First-principles data

At the r²SCAN+U level, Ba1 Ca1 Fe4 O7 (Cc) shows a d ln M/d ln V of 0.10 and a bulk modulus (K) of 104 GPa.
At the DFT-r2SCAN level, Pd2 Pt6 Rh1 (C2/m) shows a d ln M/d ln V of 6.94 and a bulk modulus (K) of 230 GPa.